Al1 B2 Sb3 (P3m1) by GGA-PBEsol => cell volume V (12 atoms) 253.6 Å³
L12 Ni3Mn (Pm-3m) by MACE-MPA-0 (machine-learned potential) => volume of the conventional unit cell 45.77 Å³, number of formula units Z 1, volume per atom 11.44 Å³
AlB2-type CrB2 (P6/mmm) by AM05 (remark: doubtful) => unit-cell volume 21.88 Å³, number of atoms in the cell 3, volume per atom 7.292 Å³
As1 Ga1 In1 N1 (I2_12_12_1) by SevenNet-l3i5 (machine-learned potential) => unit cell volume 304.7 Å³, number of atoms in the cell 16
Bi1 Fr1 Po2 (R-3m) by r²SCAN+rVV10 => conventional cell volume (hexagonal axes) 527.8 Å³, number of atoms in the cell 12
Au2 Co1 In1 Pd1 (P3m1) by HSE06 hybrid DFT (remark: not the ground state) => unit cell volume 92.32 Å³, number of atoms in the cell 5, volume per atom 18.46 Å³
Cd3 Mg1 Sr1 (I-4m2) by r2SCAN meta-GGA => conventional cell volume 269.2 Å³, number of atoms in the cell 10
Cd1 In1 N1 (P4/nmm) by rev-vdW-DF2 => unit cell volume 105.5 Å³, number of formula units Z 2